First-principles data

compound, symmetry, case, lab value, method, remark, result
Co2AlSi, Fm-3m, -, -, PBEsol+DMFT, -, max. long-lived d moment (PM state) 0.302 Bohr magnetons; instantaneous d-shell moment (maximum over sites) 1.320 Bohr magnetons; quasiparticle mass enhancement 1/Z 1.602
As2TeSe2, R-3m, -, -, r2SCAN+rVV10, -, average partial charge on arsenic by Bader partitioning 0.46 e; average partial charge on tellurium by Bader partitioning -0.21 e; average partial charge on selenium by Bader partitioning -0.35 e
KPO2NH, R-3, -, -, r2SCAN, -, m_h* (ab plane) 40 m₀; hole eff. mass (c direction) 19 m₀
CaLu2O4, Fd-3m, holes, -, r2SCAN with spin–orbit coupling, "The holes are so heavy that they may hop rather than move in bands, which the calculation assumes", Seebeck coefficient α for a doping density of 1e+18/cm³ at 600 K 826 uV/K; Seebeck coefficient α for a doping density of 1e+19/cm³ at 600 K 628 uV/K; Seebeck coefficient α for a doping density of 1e+20/cm³ at 600 K 430 uV/K; Seebeck coefficient α for a doping density of 1e+21/cm³ at 600 K 238 uV/K
N2H8ThW6S20Br14, P-1, -, -, HSE06+D3, -, calculated bandgap 2.96 eV
HfTaCP, R3m, -, -, r2SCAN, -, volume per atom 14.1 Å³/atom
GeV2O6, P-1, T/K = 300, -, r2SCAN+U, -, median heat-carrier speed in the least thermally conductive direction 2.4 km s⁻¹; median relaxation time of heat-carrying phonons along the lowest-κ direction 7.7 ps
Mg(NO3)2, Pa-3, -, -, r2SCAN, -, slope of E_g versus pressure 27.4 meV/GPa; calculated ∂E_g/∂(ln V) -1.17 eV; calculated rate of change of the minimum vertical gap with the natural logarithm of volume -1.19 eV; hydrostatic bulk modulus 42.6 GPa
Zr3Sb, I-4, "gap: HSE06, wavelength: 365, period: 100, width: 30, height: 150", -, an index that was given by hand, with an index that was given by hand, wire-grid extinction ratio (ER) at λ = 365 nm 25.1 dB; 365 nm transmittance as a wire-grid polarizer 66 %; optical constant n of the film at a wavelength of 365 nm 1.99; imaginary refractive index k of the film at 365 nm 2.64
Ca2MgS3, P-3m1, -, -, SevenNet-0 (machine-learned potential), -, formation energy from the elements -1.88 eV/atom
SrMgGe, Pnma, -, -, r2SCAN with spin–orbit coupling, "The undoped crystal's own electrons and holes change the coefficient by 10 μV/K or more up to 10¹⁹ per cm³ at 600 K and up to 10²⁰ at 900 K, and the second set's often at heavier doping and lower temperature too. Those values, of which some even have their sign reversed, hang on the gap, and on giving electrons and holes the same relaxation time. r2SCAN usually makes a gap too narrow. HSE06 gives these bands a gap of 0.35 eV", Seebeck coefficient at zero doping and T = 300 K -188 uV/K; Seebeck coefficient at zero doping and T = 600 K -94 uV/K; Seebeck coefficient at zero doping and T = 900 K -57 uV/K
Li2CN2, I4/mmm, P-on-N substitution (PN), -, r2SCAN with HSE06 band edges, -, "ZPL position for electron capture by a center of charge +1 3.77 eV; reorganization energy for electron capture by the q = +1 defect 0.76 eV; average vibrational quantum for electron capture by a centre of charge +1 93 meV; Huang–Rhys factor S (lower bound, electron capture, q = +1) 8.2; classical nonradiative multiphonon (NMP) barrier for electron capture in charge state +1 2.95 eV; E_em (radiative e⁻ capture, initial charge +1) 3.01 eV"
Pt2SnGeO2, Pc, "SL with (m, n) = (2, 2)", -, PBEsol, -, formation energy from the elements -0.76 eV/atom
rock-salt ZrAs, -, NM calculation, -, r2SCAN+rVV10, -, theoretical density 6.84 g/cm3; cohesive energy 5.81 eV/atom; density of states at the Fermi level 0.497 per eV per atom
Ba5Sr2Mg, Pmc21, -, -, r2SCAN, -, calculated bandgap 0.00 eV
Sc2CoCuSn2, P3m1, -, -, LDA, -, net spin moment 0.00 μ_B/atom
Ba2NiPdIn4, Amm2, -, -, r2SCAN, -, modulus of rigidity 23.1 GPa; modulus of elasticity 59.3 GPa; Poisson ratio 0.28; theoretical density 6.99 g/cm3; hydrostatic bulk modulus 42.8 GPa; A_U 0.81
Ni6RhGa, C2/m, -, -, r2SCAN, -, Drude plasma frequency 4.74 eV; root-mean-square Fermi velocity 3.07 ×10⁵ m/s; ρλ 9.59 ×10⁻¹⁶ Ω m²; minimum unscreened plasma frequency 4.32 eV; maximum plasma frequency 4.98 eV; resistivity–mean free path product along the best axis 8.49 ×10⁻¹⁶ Ω m²
Ni2FeSbO6, R3, T/K = 300, -, r2SCAN+U, -, median phonon MFP for thermal transport 76 nm; v_median of heat-carrying phonons 3.7 km s⁻¹; median relaxation time of heat-carrying phonons 18 ps
SnSiC3, R-3m, lattice parameters set to GeSiC3 values, -, optB88-vdW, -, density of states within about 0.2 eV of the Fermi energy 0.116 states/eV per atom
BaCa2V2O8, R-3, positive charge carriers (holes), -, r2SCAN with spin–orbit coupling, "The holes are so heavy that they may hop rather than move in bands, which the calculation assumes", maximum power factor per unit relaxation time (PF/τ) at 300 K 23 ×10¹⁰ W/(m K² s); maximum power factor per unit relaxation time (PF/τ) at 600 K 25 ×10¹⁰ W/(m K² s); maximum power factor per unit relaxation time (PF/τ) at 900 K 24 ×10¹⁰ W/(m K² s)
VMn3Ge2C2, P3m1, -, -, PET-OMat-S (machine-learned potential), -, elastic tensor component C44 75.56 GPa; Poisson's ratio (Voigt–Reuss–Hill average) 0.306; longitudinal sound speed in the polycrystalline material 6.101 km s⁻¹; transverse elastic wave velocity in the polycrystal 3.226 km s⁻¹; θ_D^el 477.6 K
Bi3RuO7, C2221, -, -, HSE06, -, calculated minimum direct band gap 1.11 eV
inverse trirutile Cr2WO6, -, T/K = 600, -, r2SCAN+U, -, intragranular κ_lat along the a axis (grain size 100 nm) 7.2 W/m-K; lattice thermal conductivity along the b axis within a single 100 nm grain 7.2 W/m-K; lattice thermal conductivity along the c axis within a single 100 nm grain 7.0 W/m-K
Bi, P-3m1, -, "Bi (R-3m): shear modulus = 12.2 GPa (polycrystal, 298 K); Bi (rhombohedral, R-3m): Young's modulus = 32 GPa", r2SCAN+rVV10, -, modulus of rigidity 9 GPa; modulus of elasticity 24 GPa
CsCl-type RhAl, -, -3% (110) biaxial strain, -, PBEsol, -, volume per atom 12.6 Å³/atom
LiCdSBr, P3m1, -, -, r2SCAN+rVV10, -, electric field gradient V_zz at Li -0.096 ×10²¹ V/m²; Li-site field-gradient asymmetry parameter 0.00; magnitude of the Li quadrupole coupling constant 0.093 MHz; max. NQR freq. (Li) 0.047 MHz; electric field gradient V_zz at Cd 12.8 ×10²¹ V/m²; Cd-site field-gradient asymmetry parameter 0.00
Li5CrI8, Cmmm, -, -, r2SCAN+U+rVV10 shifted to the HSE06 gap, -, real part of the refractive index for E ∥ a at 589 nm 2.45; refractive index n_b at 589 nm 2.45; index of refraction for c-polarized light (589 nm) 2.48
Zn3TeS2, Cc, "vacant Zn site (VZn), 4a (0.04, 0.24, 0.5)", -, r2SCAN with HSE06 band edges, -, number of unpaired spins in charge state +2 0.00; number of unpaired spins in charge state -1 1; number of unpaired spins in charge state -2 0.00
In4AlPAs4, R3m, -, -, PET-OMat-S (machine-learned potential), -, incompressibility 53 GPa
RuWCN, Amm2, -, -, SevenNet-0 (machine-learned potential), -, formation energy from the elements 0.16 eV/atom
Tl on N-terminated diamond (111), -, -, -, r2SCAN with HSE06 band edges, this method failed its lab check, n-type SBH 0.48 eV; p-type SBH 4.82 eV